First-principles data

[DFT-r2SCAN] Co₇Sn₈ (space group P2/m, monoclinic): total spin magnetic moment with spin-orbit coupling = 6.25 μB per formula unit
[DFT-r2SCAN] Ba₇Ta₃O₁₅ (space group P1, triclinic): total spin magnetic moment with spin-orbit coupling = 1.00 μB per formula unit
[DFT-r2SCAN] La5ZnSn3 (space group P63/mcm): total spin magnetic moment with spin-orbit coupling = 2.35 μB per formula unit
[DFT-r2SCAN] Ta₂Co₃Ni₃ (space group Pmmm, orthorhombic): total spin magnetic moment with spin-orbit coupling = 0.81 μB per formula unit
[DFT-r2SCAN] Ba₄HfIr₃O₁₂ (space group R3̄m, rhombohedral): total spin magnetic moment with spin-orbit coupling = 0.81 μB per formula unit
[DFT-r2SCAN] LaRh₂Bi₂ (space group P4/nmm, tetragonal): total spin magnetic moment with spin-orbit coupling = 0.45 μB per formula unit
[DFT-r2SCAN] Pu₃HfO₇ (space group Cmcm, orthorhombic): total spin magnetic moment with spin-orbit coupling = 13.56 μB per formula unit
[DFT-r2SCAN] La₈RuAu₂C (space group P1̄, triclinic): total spin magnetic moment with spin-orbit coupling = 1.34 μB per formula unit